First-principles data

Crystal	Space group	Case	Theory	Remark	Result
ULaNaS$_{4}$	Imma	-	r2SCAN+rVV10	-	mean Bader charge (Na) 0.87 e; mean Bader charge (La) 1.93 e; mean Bader charge (U) 2.14 e; mean Bader charge (S) -1.23 e
RuNi$_{2}$Ta$_{2}$	P4/mbm	-	r2SCAN	-	states at Fermi level with spin-orbit coupling 0.61 per eV per atom; cohesive energy with spin-orbit coupling 6.34 eV/atom
DyMo6S8	R-3	-	r2SCAN	-	resistivity times mean free path along worst axis 98.1 ×10⁻¹⁶ Ω m²
Ir$_{4}$Rh$_{3}$Cr$_{2}$	C2/m	-	r2SCAN	-	states at the Fermi level 0.91 per eV per atom
AlB2-type CrB$_{2}$	-	-	r2SCAN	-	net magnetic moment 0.69 μB/atom
full-Heusler Co$_{2}$MnAs	-	-	r2SCAN	-	reflectance (450 nm) 56 %; reflectance (550 nm) 50 %; reflectance (633 nm) 42 %; reflectance (650 nm) 40 %
Al$_{2}$La$_{2}$Ge$_{3}$	C2/m	-	r2SCAN	-	unscreened plasma energy of free electrons 2.41 eV; least unscreened plasma energy over polarisations 2.03 eV; lowest plasmon 14.00 eV; sunlight absorbed by an opaque piece 52 %; daylight through a 10 nm film 25 %; width of hyperbolic range 0.00 eV
KTP-type KSnO$_{5}$P	-	praseodymium atom occupying a potassium lattice site, under growth conditions most conducive to the defect, on the 4a site at (0.13, 0.78, 0.26)	r2SCAN with HSE06 band edges	further charges may be stable	formation energy with Fermi level in mid gap 1.01 eV